First-principles data

With r2SCAN+rVV10, we obtain for AgPbCl<sub>3</sub> in Cm, No. 8 a centre of gravity of the occupied Cl 3p states with respect to the top of the valence band of -2.71 eV. Calculations on β-HgS in F-43m, No. 216 with DFT-PBEsol yield a highest Γ-point phonon frequency of the simulation cell of 271.1 cm-1. Calculations on PtSn<sub>2</sub>Nb<sub>2</sub>S<sub>10</sub> in P-3m1, No. 164 (at 6 GPa) with rev-vdW-DF2 yield an average volume per atom of 18.5 Å³ per atom. Calculations on CdLu3N in Pm-3m with MACE-MPA-0 (machine-learned potential) yield an average volume per atom of 20.7 Å³ per atom. Calculations on C<sub>10</sub>H<sub>20</sub>O<sub>2</sub> in P2<sub>1</sub>, No. 4 with r2SCAN+rVV10 yield a m*<sub>DOS</sub> (electrons) of 7.1 m_e, a N<sub>c</sub> at 300 K of 4.7e+20 per cm³, an energy separation to the next conduction band of 0.00 eV, a hole eff. mass of 5.8 m_e, a density-of-states mass m<sub>d</sub>* for holes of 14 m_e and an effective density of states for holes at T = 300 K of 1.3e+21 per cm³. With DFT (r2SCAN), we obtain for Cs<sub>6</sub>Au<sub>5</sub>H in C2/m, No. 12 a Bader partial charge averaged over Cs sites of 0.79 e, a Bader partial charge averaged over Au sites of -0.79 e and a Bader partial charge averaged over H sites of -0.78 e. Calculations on K<sub>3</sub>Pm<sub>2</sub>TbS<sub>6</sub> in C2/m, No. 12 with r2SCAN+rVV10 shifted to the HSE06 gap (remark: 4f levels left out) yield an absorption threshold for vertical transitions at α = 1 μm⁻¹ of 3.71 eV, a computed onset–gap separation (E<sub>onset</sub> − E<sub>gap</sub>) of 0.56 eV, an absorption threshold for vertical transitions at α = 10 μm⁻¹ of 3.81 eV, an α<sub>direct</sub> at λ = 589 nm of 0.00 per μm and an ideal solar cell efficiency for a 0.5 μm thick absorber with direct absorption only of 0.5 %. With DFT (LDA), we obtain for MgIrLi<sub>2</sub> in I4/mmm, No. 139 (remark: without LO-TO splitting) a highest Γ-point phonon frequency of 469 cm-1. Calculations on Rb<sub>2</sub>EuF<sub>6</sub> in P-3m1, No. 164 with DFT (r2SCAN) yield a m*<sub>DOS</sub> (electrons) of 5.2 m_e, a N<sub>c</sub> at 300 K of 2.9e+20 per cm³, an energy separation to the next conduction band of the same spin of 0.13 eV, an energy of the opposite-spin conduction band minimum above the CBM of 3.70 eV, a hole eff. mass of 7.2 m_e and a density-of-states mass m<sub>d</sub>* for holes of 7.3 m_e. Calculations on interstitial hydrogen adjacent to a silicon dopant on a boron site (H<sub>i</sub>–Si<sub>B</sub>) in cubic BN with hybrid DFT (HSE06) yield an E<sub>b</sub> for Fermi level at the valence band maximum (energy cost of separating the pair) of -0.68 eV, an E<sub>b</sub> for Fermi level in the middle of the gap (energy cost of separating the pair) of 0.16 eV, an E<sub>b</sub> for Fermi level at the conduction band minimum (energy cost of separating the pair) of 2.13 eV and an E<sub>b</sub> for neutral pair from neutral constituents (energy cost of separating the pair) of 4.05 eV. Calculations on a titanium dopant on a zirconium site adjacent to a lanthanum dopant on a zirconium site (TiZr–LaZr) in monoclinic ZrO<sub>2</sub> in P2<sub>1</sub>/c, No. 14 with PBE0 yield a (-1/0) level relative to the valence band maximum of 1.37 eV and a (-2/-1) level relative to the valence band maximum of 4.47 eV. With HSE06 with spin–orbit coupling, we obtain for holes in Sr<sub>3</sub>Hf<sub>2</sub>TiO<sub>9</sub> in P-3m1, No. 164 a S at carrier concentration 1e+18 cm⁻³ and T = 300 K of 721 μV/K, a S at carrier concentration 1e+19 cm⁻³ and T = 300 K of 523 μV/K, a S at carrier concentration 1e+20 cm⁻³ and T = 300 K of 327 μV/K and a S at carrier concentration 1e+21 cm⁻³ and T = 300 K of 148 μV/K.